Simulation summary

| Crystal | Symmetry | Case | Theory | Result |
|---|---|---|---|---|
| Sr2Zr7O16 (strontium zirconium oxide) | R-3 | (01-12) face, outermost layer half a plane of ZrO2, subsurface O | r2SCAN | occupied surface-state energy relative to the VBM 0.29 eV; unoccupied surface-state position below the conduction band edge 0.17 eV; direction-averaged surface stress (tensile positive) 0.6 N/m |
| ilmenite NiTiO3 | R-3 | - | PBE+U | maximum phonon frequency at Γ with the non-analytical term correction 745 cm^-1 |